{"formula": "C2H4O2", "sg": "Pna21", "xc": "r2SCAN+rVV10", "unit cell volume (32 atoms) [Å³]": 279.0}
{"formula": "Janus SnSSe", "xc": "LDA", "unit cell volume [Å³]": 69.15, "number of formula units Z": 1}
{"formula": "KRuBi2O6", "sg": "R3", "xc": "PET-OMat-S (machine-learned potential)", "unit cell volume (hexagonal axes) [Å³]": 475.8, "number of formula units Z": 3}
{"formula": "Ba3YZn4", "sg": "P4/mmm", "xc": "r2SCAN", "unit cell volume (8 atoms) [Å³]": 242.9}